According to MACE-MPA-0 (machine-learned potential), PtAs$_2$ in C2/c has a unit cell volume of 246.7 Å³ and a number of formula units Z of 4.
At the r2SCAN+rVV10 level, Be$_2$UO$_5$ in R$\bar{3}$m shows a unit cell volume (hexagonal axes) of 272.2 Å³, a number of atoms in the cell of 24 and a volume per atom of 11.34 Å³.
According to r2SCAN, CrP in P63/mmc (remark: doubtful: a missing or small moment may come from starting with too little spin, or none) has a unit cell volume of 48.74 Å³ and a number of formula units Z of 2.
At the LDA level, Cu$_2$CdSiS$_4$ in I$\bar{4}$2m shows a unit cell volume (16 atoms) of 289.0 Å³.
According to optB86b-vdW, TaNbSe$_2$Cl$_2$ in P3m1 has a unit cell volume of 124.5 Å³ and a number of formula units Z of 1.
At the HSE06 level, Au$_3$Sn in Pmmn shows a unit cell volume (8 atoms) of 152.6 Å³.
At the SCAN+rVV10 level, MgScIrPt in F-43m shows a unit cell volume (16 atoms) of 247.8 Å³.
According to PET-OMat-S (machine-learned potential), rock-salt GaAs in Fm$\bar{3}$m has a unit cell volume (8 atoms) of 156.4 Å³ and a volume per atom of 19.55 Å³.
At the r2SCAN level, 2H-MoTe$_2$ in P6$_3$/mmc shows a unit cell volume of 162.1 Å³ and a number of formula units Z of 2.
At the HSE06 level, Sr5Sn2P6 in Pbam shows a unit cell volume of 702.3 Å³ and a number of atoms in the cell of 26.
According to r2SCAN, Hf$_2$NbCo$_3$ in R$\bar{3}$m has a unit cell volume (hexagonal axes) of 270.2 Å³ and a number of formula units Z of 3.
According to LDA, YNaO$_2$ in P6$_3$/mmc has a unit cell volume of 130.7 Å³, a number of formula units Z of 2 and a volume per atom of 16.34 Å³.